DFT results

Formula, Symmetry, Case, Method, Remark, Result
C14H2F10N2, "P21/c, #14", -, r2SCAN+rVV10, -, F 2p electron count per atom (filled states) 5.2; VBM-referenced center of mass of the occupied F 2p partial DOS -6.26 eV
GaNi14Mo, "P4/mmm, #123", -, r2SCAN meta-GGA, -, local magnetic moment on Mo -0.06 Bohr magnetons
AgCu4Sr, "F-43m, #216", -, r2SCAN meta-GGA, -, color coordinate L* 80; a* 1; yellowness (b*) 0.00; CIELAB chroma C* 1
SnSe2O6, "P21/c, #14", -, r2SCAN with HSE06 band edges, -, n-type Fermi-level limit below the conduction band edge 0.75 eV
MnHoGe, "Pnma, #62", -, r2SCAN meta-GGA, -, Ge 4p electron count per atom (filled states) 3.4; occupied Ge 4p band center relative to the Fermi level -2.77 eV
SnAl3Pt4Y2, "P-4m2, #115", -, r2SCAN meta-GGA, -, shortest Pt–Al bond length 2.41 angstrom; shortest Pt–Sn bond length 2.64 angstrom; shortest Y–Pt bond length 3.17 angstrom
Ag2HgGeS4, Pc, -, HSE06 hybrid DFT, -, average volume per atom 23 Å³/atom
NiMnAs4, "P2/m, #10", -, r2SCAN meta-GGA, -, shortest Ni–As bond length 2.36 angstrom; shortest Mn–As bond length 2.48 angstrom
GaPd2Ba6, "Fmmm, #69", -, r2SCAN+rVV10, -, EFG Vzz (Pd) 2.92 ×10²¹ V/m²; ηQ(Pd) 0.18; magnitude of the Pd quadrupole coupling constant 46.6 MHz; highest ν_NQR(Pd) 13.9 MHz
ScYP2, "R-3m, #166", -, r2SCAN meta-GGA, -, color coordinate L* 68; a* 0.00; yellowness (b*) 1; CIELAB chroma C* 1
K3NiCO7P, "Pmmn, #59", -, r2SCAN+U shifted to the HSE06 gap, -, "n (E ∥ a, λ = 589 nm) 1.62; refractive index at 589 nm for light polarized along b 1.58; real part of the refractive index for E ∥ c at 589 nm 1.65"
Ta2SeS2, "P21/m, #11", -, r2SCAN meta-GGA, "metallic, and in good metals electrons carry most of the heat", B/G ratio 1.73; longitudinal wave velocity 4.19 km/s; shear sound velocity 2.39 km/s; vm 2.66 km/s; Debye temperature (ΘD) 297 K; amorphous limit of the lattice thermal conductivity 0.70 W m-1 K-1
Al12Nb2Ta, "Cm, #8", -, PET-OMat-S (machine-learned potential), without LO-TO splitting, ω_max(Γ) 365 cm^-1
ZrSc2O, "P63/mmc, #194", -, HSE06 hybrid DFT, doubtful: it includes the strain energy of another functional's geometry, ΔHf -1.5 eV/atom
SnIrS, "P21/c, #14", -, HSE06 hybrid DFT, -, average volume per atom 19 Å³/atom
RhGaMgO4, "Imma, #74", -, r2SCAN + SOC, "The undoped crystal's own electrons and holes change the coefficient by 10 μV/K or more up to 10¹⁸ per cm³ at 900 K, and the second set's often at heavier doping and lower temperature too. Those values hang on the gap, and on giving electrons and holes the same relaxation time. r2SCAN usually makes a gap too narrow. HSE06 gives these bands a gap of 2.60 eV", Seebeck coefficient S of the undoped material at 600 K -553 μV/K; Seebeck coefficient S of the undoped material at 900 K -423 μV/K
SnRhCuS4, "Imma, #74", at a temperature of 600 K, r2SCAN meta-GGA, -, frequency at which the normalised accumulated lattice thermal conductivity reaches 50% 44 cm^-1; frequency at which the normalised accumulated lattice thermal conductivity reaches 90% 118 cm^-1
Cd3Tl2Te4, "P-3m1, #164", (10-10)-oriented surface, r2SCAN+rVV10, -, γ_surf 0.3 J/m^2
RhAlSr2O6, "Fm-3m, #225", -, r2SCAN meta-GGA, -, imaginary part of the interband dielectric function at 0.5 eV 1.6; imaginary part of the interband dielectric function at 0.75 eV 29; imaginary part of the interband dielectric function at 1 eV 4.6; imaginary part of the interband dielectric function at 1.25 eV 0.62; imaginary part of the interband dielectric function at 1.5 eV 1.2; imaginary part of the interband dielectric function at 2 eV 2.7
tetragonal FePt (101)/tetragonal ZrH2 (101) stack, -, -, r2SCAN+rVV10, -, work of interfacial separation 2.83 J/m^2; shortest interatomic distance across the interface 1.93 angstrom; ΔΦ (FePt relative to ZrH2) 0.954 eV
Au2Ag3Br8, "P-1, #2", -, r2SCAN+rVV10, -, shortest Au–Br bond length 2.50 angstrom; shortest Ag–Br bond length 2.67 angstrom
Sr3SbO6, "R-3, #148", -, r2SCAN meta-GGA, -, T_ord (mean field) 136 K; Weiss temperature 136 K; magnon bandwidth 610 meV
Si4GeSn3, Pmm2, at 2 GPa, HSE06 hybrid DFT, -, min. optical phonon freq. at Γ (imag. as negative) 67.36 cm^-1
Fe9Mo2Hf, "R-3m, #166", -, r2SCAN + SOC, -, magnetic polarization J (spin only) 1.53 T